Within HSE06 + SOC, electrons in Ruddlesden–Popper Cs2SnI2Cl2 (space group I4/mmm) is found to have a (PF/τ)_max (300 K) of 5.6 ×10¹⁰ W/(m K² s), a (PF/τ)_max (600 K) of 18 ×10¹⁰ W/(m K² s) and a (PF/τ)_max (900 K) of 34 ×10¹⁰ W/(m K² s).

Within r2SCAN + SOC, electrons in Bi2GeO5 (space group C2/c) is found to have a (PF/τ)_max (300 K) of 6.7 ×10¹⁰ W/(m K² s) and a (PF/τ)_max (600 K) of 10 ×10¹⁰ W/(m K² s).

Within r2SCAN + SOC, conduction-band electrons in monoclinic iron arsenide FeAs4 (space group C2/m) (remark: The undoped crystal's own electrons and holes change the coefficient by 10 μV/K or more up to 10¹⁸ per cm³ at 300 K, up to 10¹⁹ at 600 K and up to 10²⁰ at 900 K, and the second set's often at heavier doping and lower temperature too. Those values, of which some even have their sign reversed, hang on the gap, and on giving electrons and holes the same relaxation time. r2SCAN usually makes a gap too narrow. HSE06 gives these bands a gap of 0.66 eV) is found to have a (PF/τ)_max (300 K) of 26 ×10¹⁰ W/(m K² s), a (PF/τ)_max (600 K) of 75 ×10¹⁰ W/(m K² s) and a (PF/τ)_max (900 K) of 120 ×10¹⁰ W/(m K² s).

Conduction-band electrons in trigonal BaAg2MgV2O8 (space group P-3) was studied in r2SCAN + SOC (remark: The electrons are so heavy that they may hop rather than move in bands, which the calculation assumes), where its (PF/τ)_max (300 K) equals 11 ×10¹⁰ W/(m K² s), its (PF/τ)_max (600 K) equals 11 ×10¹⁰ W/(m K² s) and its (PF/τ)_max (900 K) equals 9.9 ×10¹⁰ W/(m K² s).

Mobile holes (h⁺) in monoclinic Hg2Cr2O8·H2O (space group C2/c) was studied in r2SCAN + SOC (remark: The holes are so heavy that they may hop rather than move in bands, which the calculation assumes), where its (PF/τ)_max (300 K) equals 8.5 ×10¹⁰ W/(m K² s), its (PF/τ)_max (600 K) equals 10 ×10¹⁰ W/(m K² s) and its (PF/τ)_max (900 K) equals 9.7 ×10¹⁰ W/(m K² s).

Within r2SCAN + SOC, conduction-band electrons in monoclinic C6H4BrCu2N5 (space group Cc) (remark: The undoped crystal's own electrons and holes change the coefficient by 10 μV/K or more up to 10¹⁸ per cm³ at 900 K, and the second set's often at heavier doping and lower temperature too. Those values hang on the gap, and on giving electrons and holes the same relaxation time. r2SCAN usually makes a gap too narrow; The electrons are so heavy that they may hop rather than move in bands, which the calculation assumes) is found to have a (PF/τ)_max (300 K) of 7.6 ×10¹⁰ W/(m K² s), a (PF/τ)_max (600 K) of 9.9 ×10¹⁰ W/(m K² s) and a (PF/τ)_max (900 K) of 8.4 ×10¹⁰ W/(m K² s).

Electrons in BaGa2(P2O7)2 (space group P-1) was studied in r2SCAN + SOC, where its (PF/τ)_max (300 K) equals 3.0 ×10¹⁰ W/(m K² s), its (PF/τ)_max (600 K) equals 8.2 ×10¹⁰ W/(m K² s) and its (PF/τ)_max (900 K) equals 15 ×10¹⁰ W/(m K² s).

Mobile holes (h⁺) in monoclinic BaAgAuSiTe4 (space group C2) was studied in r2SCAN + SOC (remark: The undoped crystal's own electrons and holes change the coefficient by 10 μV/K or more up to 10¹⁸ per cm³ at 300 K, up to 10¹⁹ at 600 K and up to 10¹⁹ at 900 K, and the second set's often at heavier doping and lower temperature too. Those values hang on the gap, and on giving electrons and holes the same relaxation time. r2SCAN usually makes a gap too narrow. HSE06 gives these bands a gap of 0.44 eV), where its (PF/τ)_max (300 K) equals 5.2 ×10¹⁰ W/(m K² s), its (PF/τ)_max (600 K) equals 11 ×10¹⁰ W/(m K² s) and its (PF/τ)_max (900 K) equals 16 ×10¹⁰ W/(m K² s).

Within r2SCAN + SOC, conduction-band electrons in monoclinic barium bismuth aluminum sulfide BaBiAlS4 (space group P21/m) is found to have a (PF/τ)_max (300 K) of 13 ×10¹⁰ W/(m K² s) and a (PF/τ)_max (600 K) of 15 ×10¹⁰ W/(m K² s).

Mobile holes (h⁺) in monoclinic Cu2ZnSiTe2S2 (space group C2) was studied in HSE06 + SOC, where its maximum S²σ/τ at 300 K for abs(S) ≥ 100 μV/K equals 10 ×10¹⁰ W/(m K² s).

Holes in Ba2Ca(PO4)2 (space group C2/m) was studied in r2SCAN + SOC (remark: The holes are so heavy that they may hop rather than move in bands, which the calculation assumes), where its (PF/τ)_max (300 K) equals 10 ×10¹⁰ W/(m K² s), its (PF/τ)_max (600 K) equals 13 ×10¹⁰ W/(m K² s) and its (PF/τ)_max (900 K) equals 14 ×10¹⁰ W/(m K² s).

Mobile holes (h⁺) in cubic silver(I) oxide (space group Pn-3m) was studied in HSE06 + SOC, where its (PF/τ)_max (300 K) equals 8.2 ×10¹⁰ W/(m K² s), its (PF/τ)_max (600 K) equals 27 ×10¹⁰ W/(m K² s) and its (PF/τ)_max (900 K) equals 48 ×10¹⁰ W/(m K² s).

Mobile holes (h⁺) in cubic sodium bromate (NaBrO3) (space group P213) was studied in HSE06 + SOC (remark: The holes are so heavy that they may hop rather than move in bands, which the calculation assumes), where its (PF/τ)_max (300 K) equals 17 ×10¹⁰ W/(m K² s), its (PF/τ)_max (600 K) equals 14 ×10¹⁰ W/(m K² s) and its (PF/τ)_max (900 K) equals 12 ×10¹⁰ W/(m K² s).

Within HSE06 + SOC, conduction-band electrons in orthorhombic sodium magnesium iron hydride Na2Mg2FeH8 (space group Pbam) is found to have a (PF/τ)_max (300 K) of 14 ×10¹⁰ W/(m K² s), a (PF/τ)_max (600 K) of 39 ×10¹⁰ W/(m K² s) and a (PF/τ)_max (900 K) of 63 ×10¹⁰ W/(m K² s).

Conduction-band electrons in orthorhombic AgBiSCl2 (space group Cmcm) was studied in HSE06 + SOC, where its (PF/τ)_max (300 K) equals 6.5 ×10¹⁰ W/(m K² s), its (PF/τ)_max (600 K) equals 14 ×10¹⁰ W/(m K² s) and its (PF/τ)_max (900 K) equals 21 ×10¹⁰ W/(m K² s).

Mobile holes (h⁺) in monoclinic lanthanum dititanate (La2Ti2O7) (space group C2/m) was studied in r2SCAN + SOC, where its (PF/τ)_max (300 K) equals 16 ×10¹⁰ W/(m K² s), its (PF/τ)_max (600 K) equals 23 ×10¹⁰ W/(m K² s) and its (PF/τ)_max (900 K) equals 25 ×10¹⁰ W/(m K² s).